DFT results

Task: estimate the PBEsol result for the Fe-In compound Fe8In (C2/m).
Answer: cell volume V 215.6 Å³ and number of atoms in the cell 18

Q: What does PET-OMat-S+D3(BJ) (machine-learned potential) give for the hafnium zirconium sulfide HfZrS4 (C2/m)?
A: The cell volume V (12 atoms) is 259.9 Å³.

Task: estimate the SevenNet-l3i5 (machine-learned potential) result for the sodium lithium rhodium oxide NaLi2Rh3O6 (C2/m).
Answer: unit cell volume 249.7 Å³ and number of atoms in the cell 24

Q: What does r2SCAN give for the titanium oxide TiO (C2/m)?
A: The volume of the unit cell is 347.8 Å³, the number of atoms in the cell is 32 and the volume per atom is 10.87 Å³.

Task: estimate the PBE result for Pb5GeS4Se2 (C2/m).
Answer: unit-cell volume 645.0 Å³, number of formula units Z 2 and volume per atom 26.88 Å³

Task: estimate the r2SCAN+rVV10 result for NaLi2F3 (P-62m).
Answer: volume of the unit cell (Z = 1) 74.22 Å³

Q: What does r2SCAN+rVV10 give for the zinc iron gold selenide ZnFeAuSe3 (P222)?
A: The unit cell volume (Z = 12) is 1639 Å³.

Task: estimate the r2SCAN result for Cu4MgNb2Te8 (C2).
Answer: cell volume (30 atoms) 897.9 Å³

Q: What does PBEsol give for c-BP?
A: The cell volume is 92.60 Å³ and the number of formula units Z is 4.

Q: What does r2SCAN+U give for the thallium chromium fluoride Tl2CrF5 (P4/mmm)?
A: The conventional cell volume (8 atoms) is 150.2 Å³.

Q: What does r2SCAN+rVV10 give for RbZnSb (P63/mmc)?
A: The cell volume is 197.2 Å³ and the number of formula units Z is 2.

Q: What does r2SCAN give for the Sr-La-Mg-In compound Sr2LaMg2In2 (R-3m)?
A: The unit-cell volume (hexagonal axes) is 740.9 Å³ and the number of formula units Z is 3.

Q: What does r2SCAN+rVV10 give for PbSc2S4 (Pnma)?
A: The cell volume V (Z = 4) is 599.8 Å³ and the volume per atom is 21.42 Å³.

Q: What does PET-OMAD-S (machine-learned potential) give for B1 BaO?
A: The conventional cell volume is 167.3 Å³ and the number of atoms in the cell is 8.

Task: estimate the r2SCAN result for the Sc-Co-Rh compound Sc2CoRh (P4/mmm).
Answer: volume of the conventional unit cell 64.12 Å³ and number of atoms in the cell 4

Q: What does r2SCAN give for cubic HfH2?
A: The cell volume V (Z = 4) is 104.5 Å³.